Computed values

PbSi₅Ge₆ (P3m1), arsenic substitutional on germanium (site 2 of 6), 1 out of 18 / PET-OMat-S (machine-learned potential) / ΔE_sub: -0.16 eV
Zr₃Pd₂Zn (P4mm), gold substitutional on palladium (13-fold site), 1 out of 8 / r2SCAN+SOC (remark: doubtful: it includes the strain energy of another functional's geometry) / ΔE_sub: 0.19 eV
C54 RuAl₂, gold substitutional on aluminum, 1 out of 16 / HSE06 (remark: doubtful: it includes the strain energy of another functional's geometry) / ΔE_sub: 2.61 eV
Ag2CuAlSe4 (I-4), In substituting for Cu, 1 in 4 / SevenNet-0 (machine-learned potential) / ΔE_sub: -1.62 eV
Nb3Ir (Pm-3n), Cu substituting for Nb, 1 in 24 / PET-MAD-S 1.6 (machine-learned potential) / ΔE_sub: 1.05 eV
Hf₃Si₂ (P4/mbm), gallium substitutional on silicon, 1 out of 12 / HSE06 / ΔE_sub: 0.89 eV
VW₂ (I4/mmm), titanium substitutional on vanadium, 1 out of 9 / PBEsol / ΔE_sub: 0.22 eV
Ir₇Co (Fm3̄m), copper substitutional on cobalt, 1 out of 4 / HSE06 / ΔE_sub: 1.11 eV
Hf₄ZnGa (P4/mcc), silicon substitutional on gallium, 1 out of 4 / vdW-DF3-opt1 (remark: doubtful: it includes the strain energy of another functional's geometry) / ΔE_sub: -0.90 eV
sodium orthogermanate (Na₄GeO₄) (P1̄), sulfur substitutional on oxygen (site 2 of 4), 1 out of 16 / MACE-MPA-0 (machine-learned potential) / ΔE_sub: 2.48 eV
Cd₅ZnS₆ (R3), chlorine substitutional on sulfur (site 4 of 4), 1 out of 12 / MACE-MPA-0 (machine-learned potential) / ΔE_sub: -0.01 eV
Hf₂ZrN₂ (R3m), oxygen substitutional on nitrogen (site 1 of 2), 1 out of 14 / vdW-DF2 (remark: doubtful: it includes the strain energy of another functional's geometry) / ΔE_sub: -2.01 eV